First-principles data

## Sc2S [P4/nmm, no. 129]
r2SCAN results
conventional cell volume (Z = 2): 123.1 Å³

## Zr3SnN [Cmcm]
r2SCAN results
unit cell volume (Z = 4): 367.3 Å³

## La4IrO7 [C2/m, no. 12]
r2SCAN results
unit cell volume (24 atoms): 372.4 Å³
volume per atom: 15.52 Å³

## Zn3Bi2 [P-3m1, no. 164]
r2SCAN results
unit cell volume (5 atoms): 120.3 Å³
volume per atom: 24.05 Å³

## La2Mn2O3Se2 [I4/mmm, no. 139]
HSE06 results
unit cell volume (Z = 2): 325.1 Å³

## HfMoC [R3m, no. 160]
PBEsol results
volume of the unit cell (hexagonal axes): 125.0 Å³
number of atoms in the cell: 9
volume per atom: 13.89 Å³

## Ge2BiSbTe5 [R3m, no. 160]
r2SCAN+rVV10 results
conventional cell volume (hexagonal axes): 840.1 Å³
number of atoms in the cell: 27
volume per atom: 31.11 Å³

## Cu2CdSnTe2S2 [Fmm2]
r2SCAN+rVV10 results
unit cell volume: 801.9 Å³
number of atoms in the cell: 32
volume per atom: 25.06 Å³

## beta-brass (CuZn) [Pm-3m, no. 221]
r2SCAN results
volume of the unit cell (2 atoms): 24.86 Å³
volume per atom: 12.43 Å³

## AlGa4NPAs3 [Cm, no. 8]
PBEsol results
unit cell volume (20 atoms): 389.2 Å³
volume per atom: 19.46 Å³

## KNaGa2Te4 [I422, no. 97]
PBEsol results
unit cell volume: 469.3 Å³
number of formula units Z: 2

## NaBe4P3 [R-3m, no. 166]
r2SCANh results
unit cell volume (hexagonal axes, 24 atoms): 343.9 Å³